First-principles data

formula; symmetry; functional; result
SrTh5Sb3; I4/mmm; r2SCAN+rVV10; "unit cell volume 1124 Å³; number of atoms in the cell 36"
SiGe; P1; LDA; "cell volume 148.4 Å³; number of formula units Z 4"
ordered W0.5Mo0.5Se2; P-6m2; rev-vdW-DF2; "unit cell volume 123.3 Å³; number of atoms in the cell 6; volume per atom 20.56 Å³"
YIF2; P-3m1; r2SCAN+rVV10; "volume of the unit cell 83.44 Å³; number of atoms in the cell 4; volume per atom 20.86 Å³"